{"formula": "V₄WCr₃", "sg": "Pmmm, no. 47", "xc": "r2SCAN meta-GGA", "relative change in magnetic moment per unit volumetric strain, (dM/M)/(dV/V)": 6.45, "hydrostatic bulk modulus [GPa]": 148}